{"formula": "BCo4Lu", "sg": "P6/mmm", "xc": "DFT (r2SCAN)", "density [g/cm³]": 9.75, "energy above competing phases [meV/atom]": 50, "cohesive energy [eV/atom]": 5.14, "states at Fermi level [per eV per atom]": 0.60}
{"formula": "sodium orthovanadate", "sg": "Pmn21", "xc": "DFT (r2SCAN)", "volume [Å³ per atom]": 15}
{"formula": "Y3ScGe3", "sg": "R3c", "xc": "DFT (r2SCAN)", "density [g/cm³]": 5.32, "energy above competing phases [meV/atom]": 32, "cohesive energy [eV/atom]": 4.98, "states at Fermi level [per eV per atom]": 0.06}
{"formula": "LuIn", "sg": "P4/mmm", "case": "(101) surface", "xc": "DFT (PBE)", "surface energy [J/m²]": 0.8}
{"formula": "magnesium silicide", "sg": "Fm-3m", "case": "+2.4% uniaxial strain along [111]", "xc": "DFT (r2SCAN)", "energy relative to the unstrained cell [meV/atom]": 4.271, "uniaxial stress, positive in tension [GPa]": 2.649}
{"formula": "Bi2CsCuS4", "sg": "Cmc21", "case": "gap: HSE06, wavelength: 589, thickness: 500", "xc": "r2SCAN+rVV10", "theoretical Kane energy of the transition across the least direct gap [eV]": 0.27}
{"formula": "LuSiTi", "sg": "P4/nmm", "case": "neutral Ti monovacancy, 24-atom cell", "xc": "r2SCAN+D3(BJ)", "density of states within about 0.4 eV of the Fermi level [states/eV per atom]": 0.932}
{"formula": "Rh", "sg": "Fm-3m", "xc": "DFT (PBE)", "density of states within about 0.4 eV of the Fermi level [states/eV per atom]": 1.480}